Formula	Space group	System	experiment	Method	Remark	Result
monoclinic AsBa$_{6}$Br$_{3}$Te$_{2}$	#12	-	-	r²SCAN+rVV10	-	resistivity times mean free path along worst axis 37.7 ×10⁻¹⁶ Ω m²
tetragonal ordered In$_{0.5}$Ga$_{0.5}$Bi	#122	-	-	GGA-PBEsol	-	lowest optical phonon at the zone centre (negative if imaginary) 22.60 cm⁻¹
monoclinic AgZnInSe$_{3}$ (silver zinc indium selenide)	#8	substitutional Li on the Zn site (Li$_\text{Zn}$), in the growth that favours it most	-	r²SCAN+rVV10 with HSE06 band edges	further charges may be stable	formation energy with Fermi level at valence band top (charge -1) 0.67 eV
cubic Ca(111) grown on tetragonal MgSiAs$_{2}$(110)	-	-	-	r²SCAN+rVV10	-	shortest distance across 2.87 Å; interface dipole -0.63 eV
R-3m Sb(0001) on F-43m GaP(110)	-	-	-	r²SCAN+rVV10	this method failed a lab check: work of separation	work of separation 0.418 J/m²
tetragonal BMg$_{3}$N$_{3}$	#123	at 12 GPa	-	r²SCAN	-	change in volume -7.741 %
triclinic C$_{14}$H$_{24}$Cu$_{2}$O$_{22}$	#2	-	-	r²SCAN+rVV10	-	hole mass (along c) 6.0 m_e; hole mass (at 6° from the normal to the bc plane) 41 m_e
tetragonal AsOYZn	#129	-	-	r²SCAN	-	energy of formation -2.04 eV/atom
triclinic KNpO$_{8}$S$_{2}$	#2	-	-	r²SCAN	-	elastic constant (C24) -8.6 GPa; elastic constant (C25) -2.5 GPa; elastic constant (C26) 8.1 GPa; elastic constant (C34) -7.7 GPa; elastic constant (C35) -8.9 GPa; elastic constant (C36) -4.0 GPa
triclinic C$_{6}$H$_{9}$ClN$_{2}$	#2	-	-	r²SCAN+rVV10	-	mean Bader charge (C) 0.22 e; mean Bader charge (H) 0.07 e; mean Bader charge (N) -0.81 e; mean Bader charge (Cl) -0.32 e
Bi2AuF12	P-1	-	-	HSE	-	calculated band gap 2.06 eV
orthorhombic Ta$_{2}$Ni$_{3}$Se$_{8}$ (tantalum nickel selenide)	#55	-	-	r²SCAN	-	lattice thermal conductivity along a at 300 K by the Boltzmann equation in r2SCAN 3.80 W/(m K); lattice thermal conductivity along b at 300 K by the Boltzmann equation in r2SCAN 2.33 W/(m K); lattice thermal conductivity along c at 300 K by the Boltzmann equation in r2SCAN 19.03 W/(m K); free path beyond which half of the heat is carried at 300 K by the Boltzmann equation in r2SCAN 84.5 nm; mean lattice thermal conductivity with one isotope of each element at 300 K by the Boltzmann equation in r2SCAN 8.60 W/(m K); share of the heat-carrying phonons' scattering that is by four-phonon collisions at 300 K by the Boltzmann equation in r2SCAN 4.2 %
GaAlS3	Pnma	-	-	HSE	-	net moment 0.00 μB/atom
monoclinic Pd-Zn-In compound Pd$_{4}$Zn$_{3}$In$_{2}$	#12	-	-	r²SCAN	-	mean Bader basin volume (Pd) 17.8 Å³; mean Bader basin volume (Zn) 12.8 Å³; mean Bader basin volume (In) 15.6 Å³
Sc2PdCuAl4	Amm2	-	-	r²SCAN	-	permittivity at 633 nm (ε1) -2.8; permittivity at 633 nm (ε2) 23
orthorhombic ordered Cs$_{0.6}$Li$_{0.4}$Cl	#44	-	-	GGA-PBEsol	-	energy of formation -1.97 eV/atom
orthorhombic O$_{7}$STe$_{2}$	#31	substitutional Cl on the O site (Cl$_\text{O}$), site 2a at 0 0.71 0.33	-	r²SCAN+rVV10 with HSE06 band edges	The perfect crystal gains by a distortion that a defect or a carrier set off in another calculation, so it is probably unstable at 0 K, and these numbers are for the undistorted form	transition level above valence band (+1/-1) 2.78 eV; transition level below conduction band (+1/-1) 1.67 eV
tetragonal Gd$_{2}$CuO$_{4}$ (gadolinium copper oxide)	#139	(100) surface, 7.7 Å film	-	GGA-PBEsol	-	work function 4.75 eV
rhombohedral ordered Cs$_{0.25}$Rb$_{0.75}$GdO$_{2}$	#166	-	-	r²SCAN	-	hole mass (harmonic mean over directions) 1.189 m_e; shear modulus (Hill average) 45.92 GPa; Young's modulus (Hill average) 116.3 GPa; elastic constant C11 181.0 GPa; elastic constant C12 54.40 GPa; elastic constant C13 35.17 GPa
rhombohedral Co-Fe compound CoFe	#166	-	CoFe (phase not stated): band gap = 0 eV (metallic, no gap)	GGA-PBEsol	-	calculated band gap 0.00 eV
Ag2ZnSnTeS3	Cm	holes	-	r²SCAN + SOC	The undoped crystal's own electrons and holes change the coefficient by 10 μV/K or more up to 10¹⁹ per cm³ at 600 K and up to 10²⁰ at 900 K, and the second set's often at heavier doping and lower temperature too. Those values, of which some even have their sign reversed, hang on the gap, and on giving electrons and holes the same relaxation time. r2SCAN usually makes a gap too narrow. HSE06 gives these bands a gap of 0.89 eV	Seebeck coefficient at 600 K (doping 1e+18 per cm³) -50 μV/K; Seebeck coefficient at 600 K (doping 1e+19 per cm³) 433 μV/K; Seebeck coefficient at 600 K (doping 1e+20 per cm³) 305 μV/K; Seebeck coefficient at 600 K (doping 1e+21 per cm³) 116 μV/K
orthorhombic Ca-Hf-Ir compound CaHf$_{2}$Ir$_{2}$	#69	-	-	BEEF-vdW	-	volume 22.4 Å³/atom
rocksalt CTi	-	-	-	r²SCAN	-	strongest Raman line efficiency 0 ×10⁻⁹ per cm per sr; total Raman efficiency 0 ×10⁻⁹ per cm per sr
monoclinic Au$_{2}$CdGeSSeTe$_{2}$	#8	-	-	GGA-PBEsol	-	lowest optical phonon at the zone centre (negative if imaginary) -27.31 cm⁻¹